With r²SCAN+rVV10, we obtain for PtPdS4 [P21/c] a mean distance from the S site to its 3 nearest neighbours of 2.248 Å.